Simulation summary

formula  symmetry  functional  result
intermetallic Sc2CuAgSn2  P3m1  r2SCAN  unscreened plasma energy of the conduction electrons 1.88 eV; minimum principal-axis bare plasma energy ħω_p,min 1.33 eV; lowest bulk plasmon energy 13.24 eV; solar absorptance αs (opaque) 49 %; VLT (10 nm film) 22 %; spectral width of the indefinite-permittivity range 0.00 eV
La8CoRu2  C2/m  r2SCAN  unscreened plasma energy of the conduction electrons 2.05 eV; minimum principal-axis bare plasma energy ħω_p,min 1.74 eV; lowest bulk plasmon energy 10.56 eV; LSPR quality factor −ε′/ε″ (λ = 633 nm) 0.26; solar absorptance αs (opaque) 39 %; VLT (10 nm film) 25 %
intermetallic CaMgPd2  P4/mmm  r2SCAN  unscreened plasma energy of the conduction electrons 5.43 eV; minimum principal-axis bare plasma energy ħω_p,min 4.00 eV; lowest bulk plasmon energy 10.31 eV; LSPR quality factor −ε′/ε″ (λ = 633 nm) 1.1; solar absorptance αs (opaque) 28 %; VLT (10 nm film) 43 %
intermetallic Rh2Al9  P21/c  r2SCAN  unscreened plasma energy of the conduction electrons 3.50 eV; minimum principal-axis bare plasma energy ħω_p,min 2.71 eV; lowest bulk plasmon energy 17.80 eV; solar absorptance αs (opaque) 39 %; VLT (10 nm film) 14 %; spectral width of the indefinite-permittivity range 0.00 eV
barium rhodium arsenide BaRh6As4  P-6m2  r2SCAN  unscreened plasma energy of the conduction electrons 3.14 eV; minimum principal-axis bare plasma energy ħω_p,min 3.09 eV; lowest bulk plasmon energy 23.17 eV; solar absorptance αs (opaque) 46 %; VLT (10 nm film) 19 %; spectral width of the indefinite-permittivity range 0.00 eV
Ca2La2PdPt2  C2/m  r2SCAN  unscreened plasma energy of the conduction electrons 2.93 eV; minimum principal-axis bare plasma energy ħω_p,min 2.55 eV; lowest bulk plasmon energy 10.36 eV; LSPR quality factor −ε′/ε″ (λ = 633 nm) 0.11; solar absorptance αs (opaque) 47 %; VLT (10 nm film) 43 %
intermetallic Y2Mg3Cu4  C2/m  r2SCAN  unscreened plasma energy of the conduction electrons 4.12 eV; minimum principal-axis bare plasma energy ħω_p,min 3.57 eV; lowest bulk plasmon energy 12.29 eV; LSPR quality factor −ε′/ε″ (λ = 633 nm) 0.76; solar absorptance αs (opaque) 33 %; VLT (10 nm film) 32 %
La3Ir3Sb4  I-43d  r2SCAN  unscreened plasma energy of the conduction electrons 1.31 eV; lowest bulk plasmon energy 14.24 eV; solar absorptance αs (opaque) 52 %; VLT (10 nm film) 35 %; average imaginary part of the interband relative permittivity (800–2500 nm) 29
intermetallic La8AgZn2  C2/m  r2SCAN  unscreened plasma energy of the conduction electrons 2.40 eV; minimum principal-axis bare plasma energy ħω_p,min 2.16 eV; lowest bulk plasmon energy 10.60 eV; LSPR quality factor −ε′/ε″ (λ = 633 nm) 0.56; solar absorptance αs (opaque) 32 %; VLT (10 nm film) 21 %
intermetallic MgSn4  P21/c  r2SCAN  unscreened plasma energy of the conduction electrons 4.53 eV; minimum principal-axis bare plasma energy ħω_p,min 3.13 eV; lowest bulk plasmon energy 13.06 eV; LSPR quality factor −ε′/ε″ (λ = 633 nm) 0.27; solar absorptance αs (opaque) 31 %; VLT (10 nm film) 16 %
Ni3RhSi2  Pmc21  r2SCAN  unscreened plasma energy of the conduction electrons 3.00 eV; minimum principal-axis bare plasma energy ħω_p,min 2.28 eV; lowest bulk plasmon energy 19.66 eV; solar absorptance αs (opaque) 46 %; VLT (10 nm film) 26 %; spectral width of the indefinite-permittivity range 0.00 eV
BaW4O12  Im-3m  r2SCAN+U  unscreened plasma energy of the conduction electrons 4.15 eV; lowest bulk plasmon energy 1.95 eV; transparency window width above the plasmon energy 1.46 eV; solar absorptance αs (opaque) 45 %; VLT (10 nm film) 98 %; average imaginary part of the interband relative permittivity (800–2500 nm) 2.2
Cu3Ag  C2/m  r2SCAN  unscreened plasma energy of the conduction electrons 8.82 eV; minimum principal-axis bare plasma energy ħω_p,min 8.77 eV; LSPR quality factor −ε′/ε″ (λ = 633 nm) 1.7; solar absorptance αs (opaque) 18 %; VLT (10 nm film) 44 %; spectral width of the indefinite-permittivity range 0.00 eV
intermetallic Y4CuAl12  Im-3m  r2SCAN  unscreened plasma energy of the conduction electrons 3.75 eV; lowest bulk plasmon energy 14.90 eV; LSPR quality factor −ε′/ε″ (λ = 633 nm) 0.08; solar absorptance αs (opaque) 37 %; VLT (10 nm film) 15 %; average imaginary part of the interband relative permittivity (800–2500 nm) 42
scandium iridium silicide ScIr6Si4  P-6m2  r2SCAN  unscreened plasma energy of the conduction electrons 2.67 eV; minimum principal-axis bare plasma energy ħω_p,min 2.35 eV; lowest bulk plasmon energy 23.71 eV; solar absorptance αs (opaque) 49 %; VLT (10 nm film) 23 %; spectral width of the indefinite-permittivity range 0.00 eV
Y2ScP3  I4/mmm  r2SCAN  unscreened plasma energy of the conduction electrons 1.98 eV; lowest bulk plasmon energy 16.68 eV; solar absorptance αs (opaque) 62 %; VLT (10 nm film) 37 %; spectral width of the indefinite-permittivity range 0.00 eV; average imaginary part of the interband relative permittivity (800–2500 nm) 7.0